{"formula": "YOS", "sg": "#64", "case": "T = 600 K", "xc": "r2SCAN", "frequency below which heat is carried (50%) [cm-1]": 98, "frequency below which heat is carried (90%) [cm-1]": 394}
{"formula": "Bi₂OS₂", "sg": "#129", "case": "T = 300 K", "xc": "r²SCAN+rVV10", "frequency below which heat is carried (50%) [cm-1]": 51, "frequency below which heat is carried (90%) [cm-1]": 215}